r2SCAN+rVV10 run on Fd-3m MgAl2O4(100) on F-43m SiGe(110), fit 2 finished: closest atomic contact across the interface = 1.67 angstrom
r2SCAN run on HKSn (space group P21/m) finished: min. optical phonon freq. at Γ (imag. as negative) = 74.11 1/cm
r2SCAN with HSE06 band edges run on La2O8S2Ta3 (space group Pnnm), substitutional Cl impurity at the O site, site 8h at 0.06 0.4 0.26 (remark: further charges may be stable) finished: number of unpaired electrons per defect of charge +1 = 0.00, number of unpaired electrons per defect of charge 0 = 1
r2SCAN run on Ti4Nb2In3C3 (space group C2/c) finished: ρλ figure of merit along the worst transport axis = 38.3 ×10⁻¹⁶ Ω m²
r2SCAN run on NbNi3–AlAs (001) interface finished: interfacial energy σ = 1.08 J m-2
HSE06+SOC run on junction between In0.3125Al0.3125Ga0.375N and Al0.3125Ga0.6875N, pseudomorphic on ZnO(10−10) (remark: this method failed a lab check: barrier for holes) finished: ΔEv (first layer relative to the second layer) = 0.0702 eV
r2SCAN run on Cs4F10Pb3 (space group I4/mmm) finished: formation energy per atom = -2.72 eV atom⁻¹
r2SCAN+U shifted to the HSE06 gap run on MgMnO4Zn (space group Imma) finished: refractive index at 589 nm for light polarized along a = 2.26, real part of the refractive index for E ∥ b at 589 nm = 2.15, n (E ∥ c, λ = 589 nm) = 2.28
r2SCAN+U run on KCrO2 (space group R-3m) finished: ΘCW = -9.3 K; vs lab value: Curie-Weiss temperature -160 K
r2SCAN run on C15b Laves phase CaMgNi4 finished: cell volume per atom = 14.0 Å^3/atom
r2SCAN run on CrMnRuSi (space group Imm2) finished: atomisation energy per atom = 4.69 eV atom⁻¹, volumetric mass density = 7.60 g/cm³
r2SCAN+rVV10 run on Li2SiTe3 (space group Cmc21) finished: splitting of the top two valence bands = 0.21 eV
r2SCAN run on CdLiO4P (space group Pna21) finished: pressure coefficient dω/dp of the highest optical phonon = 3.4 cm-1/GPa, mode Grüneisen parameter γ(ω_max) = 0.23, bulk modulus (K) = 77 GPa
r2SCAN+U run on BaV2F8 (space group C2/m) finished: computed electronic band gap = 1.80 eV
r2SCAN+rVV10 run on Ca4Bi0.467As1.533O (space group I4/mmm), randomly mixed alloy finished: formation energy per atom = -1.92 eV atom⁻¹
r2SCAN run on B10Mg7Si2 (space group P-6m2) finished: shear modulus = 90 GPa, elastic modulus = 217 GPa
r2SCAN+rVV10 run on BiO2 (100) with a ScAl3N4 (010) [wurtzite (11-20)] overlayer finished: work of separation W_sep = 1.92 J m-2, closest atomic contact across the interface = 1.74 angstrom, interface dipole Δ = 0.14 eV
r2SCAN run on CsGe3Hf4O16Rb3 (space group P1), (1 0 0)-oriented surface (remark: perhaps lowered by a distortion) finished: surface energy γ = 0.75 J m-2
r2SCAN+SOC run on FeMoPtRh (space group I-4m2) finished: orbital contribution to the Pt magnetic moment with spins oriented along the c axis = 0.013 Bohr magnetons
r2SCAN+rVV10 run on Pm-3m YPd3(100) on P4/nmm CaHI(001) (remark: this method failed a lab check: work of separation) finished: work of separation W_sep = 0.72 J m-2
r2SCAN run on NbNi4P16 (space group C2/c), (0 0 1)-oriented surface, outermost layer P, subsurface P and NiP finished: direction-averaged surface stress (tensile positive) = 1.4 N/m
r2SCAN+rVV10 run on C69N4 (space group R3), (10-11) surface finished: surface energy γ = 2.72 J m-2
HSE06 run on AsB6P2Sb3 (space group P3m1) finished: computed electronic band gap = 0.85 eV
r2SCAN+SOC run on YCuMgTe3 (space group P21/m) (remark: The undoped crystal's own electrons and holes change the coefficient by 10 μV/K or more up to 10¹⁸ per cm³ at 600 K and up to 10¹⁹ at 900 K, and the second set's often at heavier doping and lower temperature too. Those values hang on the gap, and on giving electrons and holes the same relaxation time. r2SCAN usually makes a gap too narrow. HSE06 gives these bands a gap of 0.88 eV) finished: electrical conductivity divided by relaxation time (undoped, third-best conducting axis, 300 K) = 1.5e-05 ×10¹⁸ per Ω m s, electrical conductivity divided by relaxation time (undoped, third-best conducting axis, 600 K) = 0.0055 ×10¹⁸ per Ω m s, electrical conductivity divided by relaxation time (undoped, third-best conducting axis, 900 K) = 0.048 ×10¹⁸ per Ω m s
HSE06 run on AsBa2GaSn (space group P21/m) finished: computed minimum direct band gap = 0.53 eV, computed band gap including spin-orbit coupling = 0.20 eV, computed Eg^dir (with SOC) = 0.54 eV
BEEF-vdW run on Co2MgO3 (space group Immm) (remark: not the ground state; doubtful) finished: spin polarisation in the vicinity of the Fermi level = -73.48 %
AFQMC on cohesion (against r2SCAN) run on Mg2O3Zn (space group Immm) finished: cohesive energy correction ΔE_coh from AFQMC = -0.04 eV atom⁻¹
r2SCAN run on Nd2MgCu2 (space group P4/mbm) finished: Drude plasma frequency = 3.22 eV, Fermi velocity vF (rms) = 3.18 ×10⁵ m/s, ρ0 × λ = 16.4 ×10⁻¹⁶ Ω m², ωp,min = 3.16 eV, highest plasma frequency ωp in any direction = 3.34 eV, electrical resistivity times electron mean free path (ρ·λ) for transport along the best axis = 16.3 ×10⁻¹⁶ Ω m²
r2SCAN run on EuHg3 (space group P63/mmc) finished: imaginary dielectric function ε2 (interband only) at 3 eV = 8.9, imaginary dielectric function ε2 (interband only) at 5 eV = 3.8
r2SCAN run on Co7Ru (space group Fm-3m) finished: μ_Ru = 1.30 Bohr magnetons
r2SCAN run on InIrLa4 (space group F-43m) finished: bulk modulus K = 53 GPa
r2SCAN run on Mn2P4Sr (space group I4/mmm) finished: occupation n_3d per Mn atom = 5.9, manganese 3d band centre (filled states only, Fermi level at zero) = -2.45 eV, occupation n_3p per P atom = 3.8, phosphorus 3p band centre (filled states only, Fermi level at zero) = -4.42 eV